Computed values

compound; symmetry; theory; elastic stiffness C11 [GPa]; elastic stiffness C12 [GPa]; elastic stiffness C13 [GPa]; elastic stiffness C33 [GPa]; elastic stiffness C44 [GPa]; elastic stiffness C66 [GPa]
tetragonal Ru5Si4Ti; P4/mmm, #123; r2SCAN; 496; 129; 177; 462; 79.2; 97.3